Q: What does PET-OMat-S (machine-learned potential) give for CuMoHf (P4/nmm, no. 129)?
A: The unit-cell volume (6 atoms) is 97.81 Å³ and the volume per atom is 16.30 Å³.

Q: What does MACE-MPA-0+D3(BJ) (machine-learned potential) give for magnesium sulfate (I4₁/amd, no. 141)?
A: The unit-cell volume (24 atoms) is 242.7 Å³.

Q: What does DFT-PBEsol give for In₂Ru (Fddd, no. 70)?
A: The unit-cell volume (Z = 8) is 429.1 Å³ and the volume per atom is 17.88 Å³.

Task: estimate the r²SCAN+D3(BJ) result for Zn₃HgS₃Se (R3m, no. 160).
Answer: unit-cell volume (hexagonal axes) 515.8 Å³ and number of atoms in the cell 24

Q: What does DFT-r2SCAN give for Zr₁₁N₁₂ (P-3m1, no. 164)?
A: The unit-cell volume is 280.1 Å³ and the number of atoms in the cell is 23.

Q: What does r²SCAN+rVV10 give for Tl₂Na₃K₃Br₈ (R-3m, no. 166)?
A: The unit-cell volume (hexagonal axes) is 1539 Å³ and the number of atoms in the cell is 48.

Q: What does PBE+D3(BJ) give for SnZrS₂Se₂ (P2/m, no. 10)?
A: The unit-cell volume (6 atoms) is 141.8 Å³ and the volume per atom is 23.63 Å³.

Q: What does DFT (LDA) give for KRb₂CsI₄ (Cmmm, no. 65)?
A: The unit-cell volume (16 atoms) is 705.2 Å³.